First-principles data

[r²SCAN+rVV10] NaCuInCl6 (C2): Cu–Cl nearest-neighbor distance = 2.32 Å, In–Cl nearest-neighbor distance = 2.45 Å, Na–Cl nearest-neighbor distance = 2.75 Å
[diffusion Monte Carlo on cohesion (with LDA's fixed nodes, against r²SCAN+rVV10)] ZrSe3 (P21/m): ΔE_coh (DMC − DFT) = -0.08 eV atom⁻¹
[r2SCAN] Ca3Pd4Sn4 (I-43m, No. 217): Pd quadrupolar coupling constant CQ (absolute value) = 29.1 MHz, frequency of the uppermost Pd NQR line = 8.73 MHz, tin electric field gradient (Vzz) = -17.8 ×10²¹ V/m², asymmetry parameter η of the Sn EFG tensor = 0.00
[r2SCAN] Y2NiPt4Al3 (P-4m2, No. 115): interband part of Im ε(ω) at a photon energy of 0.5 eV = 85, interband part of Im ε(ω) at a photon energy of 0.75 eV = 55, interband part of Im ε(ω) at a photon energy of 1 eV = 35, interband part of Im ε(ω) at a photon energy of 1.25 eV = 29, interband part of Im ε(ω) at a photon energy of 1.5 eV = 24, interband part of Im ε(ω) at a photon energy of 2 eV = 16
[r²SCAN+D3(BJ)] Cu2SnP2 (10-11) (P-3m1, No. 164), 11.8 Å thick film: electronic density of states near the Fermi level (within about 0.2 eV) = 0.396 states/eV per atom
[r²SCAN+rVV10] CsCdIrBr6 (P312, No. 149): formation energy relative to the convex hull = 61 meV atom⁻¹, cohesive energy = 3.01 eV atom⁻¹, ρ = 4.71 g/cm3, spin-orbit-corrected formation energy per atom = -0.940 eV atom⁻¹
[r²SCAN+rVV10] In2SbAs (P-4m2, No. 115): electronic density of states at the Fermi level N(EF) = 0.002 per eV per atom
[r2SCAN] Ti4W5 (I4/mmm, No. 139): bulk modulus B = 202 GPa
[r2SCAN] MgZr2Zn6 (P6/mmm, No. 191): Zr 4d electron count per atom (filled states) = 3.7, occupied Zr 4d band center relative to the Fermi level = -1.79 eV, Zn 3d electron count per atom (filled states) = 10, occupied Zn 3d band center relative to the Fermi level = -7.41 eV
[r²SCAN+rVV10] C2/m As2Te3(100) on R-3m NaYS2(0001): interfacial work of separation = 0.251 J/m², shortest interfacial contact distance = 3.12 Å, potential step due to the interface dipole = 1.16 eV
[r2SCAN] La3BO3N2 (Pnma), (001) surface, ending in La over O: surface formation energy = 1.34 J/m²
[r2SCAN] L12-ordered Mn3Ir: manganese electric field gradient (Vzz) = 3.32 ×10²¹ V/m², asymmetry parameter η of the Mn EFG tensor = 0.04, Mn quadrupolar coupling constant CQ (absolute value) = 26.5 MHz, frequency of the uppermost Mn NQR line = 7.94 MHz
[r2SCAN] θ-TaN (P-6m2): formation energy per atom = -1.32 eV atom⁻¹; vs experiment: TaN (phase not stated): formation enthalpy -252.3 kJ/mol (298 K)
[r2SCAN] SrPdGa2Ge (Cmcm, No. 63): germanium electric field gradient (Vzz) = -0.98 ×10²¹ V/m², asymmetry parameter η of the Ge EFG tensor = 1, Ge quadrupolar coupling constant CQ (absolute value) = 4.66 MHz, frequency of the uppermost Ge NQR line = 0.709 MHz
[r2SCAN] Au2AgIn2Sn (P-4m2, No. 115), ε_biax = -1.5% in the (001) plane: lattice parameter a = 4.573 Å, c = 6.606 Å, ρ = 10.22 g/cm3, average nearest-neighbor distance ⟨dNN⟩ = 2.819 Å, distance from tin to the closest atom in its first coordination shell = 2.816 Å, distance from Sn to its farthest first-shell neighbor = 2.816 Å
[r2SCAN] Hf4PtAg (P4/mmm, No. 123): min. optical phonon freq. at Γ (imag. as negative) = 59.38 cm^-1
[r²SCAN with the RPA's correction] calcite-type AlBO3 (R-3c), neutral O vacancy: RPA-corrected vacancy formation energy of the most electronegative element = 7.23 eV
[r2SCAN] Rb2LiMnH6 (P-3m1, No. 164): total magnetic moment per atom = 0.20 Bohr magnetons per atom
[r2SCAN] Eu3Zn2Sb3O14 (R-3m, No. 166): mean atomic volume = 12.5 Å³/atom
[r2SCAN] Sc6GaP2Se3 (C2/m): average Bader charge of Sc = 1.63 e, average Bader charge of Ga = -1.76 e, average Bader charge of P = -1.89 e, average Bader charge of Se = -1.42 e
[r2SCAN] SrCaBiSbO6 (P222, No. 16): formation energy relative to the convex hull = 69 meV atom⁻¹, cohesive energy = 4.78 eV atom⁻¹, ρ = 6.39 g/cm3, spin-orbit-corrected formation energy per atom = -2.145 eV atom⁻¹
[r2SCAN] LuBe13 (Fm-3c, No. 226): avg. Bader vol. (Lu) = 14.2 Å3, avg. Bader vol. (Be) = 8.8 Å3
[r2SCAN] Y3Mg9Rh2 (Immm, No. 71): rhodium electric field gradient (Vzz) = 8.73 ×10²¹ V/m², asymmetry parameter η of the Rh EFG tensor = 0.83
[r2SCAN] Sc8CAs3Se4 (R-3m): interband part of Im ε(ω) at a photon energy of 0.5 eV = 4.8, interband part of Im ε(ω) at a photon energy of 0.75 eV = 4.7, interband part of Im ε(ω) at a photon energy of 1 eV = 3.8, interband part of Im ε(ω) at a photon energy of 1.25 eV = 3.1, interband part of Im ε(ω) at a photon energy of 1.5 eV = 2.6, interband part of Im ε(ω) at a photon energy of 2 eV = 7.2